First-principles data

formula  symmetry  functional  result
cubic Ti4Ni3SrO12  Im-3, no. 204  r²SCAN+U  highest NQR line (O) 0.426 MHz
cubic Zn6CuRhBa2  Fm-3m, no. 225  r²SCAN  highest NQR line (Zn) 10.7 MHz